Simulation summary

rubidium iron gallium fluoride (RbFeGaF6) [P312, no. 149]
functional: r2SCAN meta-GGA
unit-cell volume: 149.5 Å³
number of atoms in the cell: 9

intermetallic Ti3Mn2 [I4/mmm, no. 139]
functional: r²SCAN+rVV10
volume of the conventional unit cell (10 atoms): 141.2 Å³

Pb3S2Se [P-3m1, no. 164]
functional: WC
volume of the conventional unit cell (12 atoms): 324.0 Å³
volume per atom: 27.00 Å³

Cu2ZnGeTe4 [I-42m, no. 121]
functional: r2SCAN meta-GGA
volume of the conventional unit cell: 435.2 Å³
number of formula units Z: 2
volume per atom: 27.20 Å³